[PBE+U] orthorhombic CdNi7O8 (Amm2, #38): unit cell volume = 378.2 Å³, number of formula units Z = 2
[r2SCAN] tetragonal Li2AlH5 (P4/mmm, #123): unit cell volume (Z = 1) = 80.90 Å³, volume per atom = 10.11 Å³
[r2SCAN] Ca2AgAl6 (C2/m): unit cell volume = 364.0 Å³, number of formula units Z = 2
[MACE-MPA-0 (machine-learned potential)] tetragonal Al4AsP3O16 (I-4, #82): unit cell volume = 796.2 Å³, number of formula units Z = 2